HSE run on farringtonite-type Co3(PO4)2 (P21/c) finished: optical dielectric constant = 2.87, optical index n = 1.69, birefringence = 0.053, reflectance in the transparent region below the gap = 0.066, electronic polarizability αe = 14.7 Å³ per formula unit
r2SCAN+rVV10 run on CaGeSe2 (P21/m) finished: conduction-band density-of-states effective mass = 0.87 m_e, 300 K effective density of conduction-band states NC = 2e+19 cm⁻³, energy separation to the next conduction band = 0.21 eV, effective hole mass = 0.31 m_e, mh* (DOS) = 1.1 m_e, effective valence band density of states (300 K) = 3.1e+19 cm⁻³
r2SCAN+rVV10 run on TaNi2TeSe2 (P21/m) finished: bulk modulus K = 36 GPa
r²SCAN run on Cu3Ag (C2/m) finished: lightness in the CIE L*a*b* color space = 86, CIELAB a* (+ red, − green) = 3, b* value = 8, chroma C* = 9
r2SCAN+rVV10 shifted to the HSE06 gap run on KHfS3 (C2/c) finished: theoretical absorption onset relative to the band gap = 0.13 eV, E_onset (direct absorption, α = 10/μm) = 3.32 eV, α at 589 nm (direct transitions only) = 0.00 per μm, photovoltaic efficiency limit of a 0.5 μm film from direct optical transitions = 6.9 %
r²SCAN run on L12 Pd3Sn finished: average linear thermal expansion coefficient at 300 K = 14.4 10⁻⁶/K, mean coefficient of linear thermal expansion from 300 to 1000 K = 14.7 10⁻⁶/K, full-QHA average linear expansion coefficient α at 300 K = 16.3 10⁻⁶/K, Grüneisen parameter γ at 300 K = 2.81, rate of pressure rise with temperature at constant volume at 300 K = 7.1 MPa/K, ZPE-induced relative change in equilibrium volume = 0.39 % of volume [experiment: linear thermal expansion coefficient = 12.8 10⁻⁶/K (293 K)]
r²SCAN run on TiCoBi (F-43m), at T = 600 K finished: lattice thermal conductivity = 10 W/m-K, lattice thermal conductivity κ_pure of isotopically pure material = 10 W/m-K, lattice thermal conductivity κL for 100 nm grains = 7.1 W/m-K, lattice heat diffusivity = 4.5 mm²/s, isochoric volumetric heat capacity = 2.27 MJ/(m³ K), heat-capacity-weighted anharmonic linewidth (% of frequency) = 0.91
GFN1-xTB (tight binding) run on Nb7Cu (P4/mmm), keeping the Nb7Au lattice finished: softest optical mode frequency at q = 0 (negative if unstable) = 67.25 1/cm
r2SCANh run on EuBiW2O9 (Pnma) finished: formation energy per atom = -2.35 eV per atom
r2SCAN+rVV10 run on CuHg2Te3 (Imm2) finished: elastic shear modulus = 12 GPa, Young's modulus = 34 GPa
r2SCAN+rVV10 run on CuSnSb2 (I-42d) finished: DOS at EF = 0.53 per eV per atom
r²SCAN run on ZrAuZn (Immm) finished: interband contribution to ε2 at 3 eV = 12, interband contribution to ε2 at 5 eV = 8.9
GGA-PBEsol run on MnNi2 (P21/m) finished: lattice parameter along the a axis = 2.480 angstrom, b lattice parameter = 4.032 angstrom, c = 6.572 angstrom, density = 8.863 g/cm³, mean NN distance = 2.457 angstrom, conventional unit-cell parameter β = 100.8 degrees
r2SCAN+rVV10 run on RbMnPaSe4 (P21/m) finished: magnetic moment = 0.00 Bohr magnetons per atom
r2SCAN + spin-orbit coupling run on RaHCl (P4/nmm) finished: r²SCAN bandgap including SOC = 3.91 eV
DFT-LDA run on CsRbCa2Bi2 (P4mm) finished: elastic tensor component C44 = 5.59 GPa, νH = 0.294, isotropic aggregate VP = 2.571 km/s, transverse acoustic velocity vT in polycrystalline form = 1.388 km/s, elastic Debye temperature θD = 133.8 K